Computed values

BaCdAsF in P4/nmm
functional: HSE
high-frequency dielectric constant: 6.90
RI: 2.63
linear birefringence: 0.636
reflectivity below the band gap: 0.201
clamped-ion polarisability: 14.9 Å³ per formula unit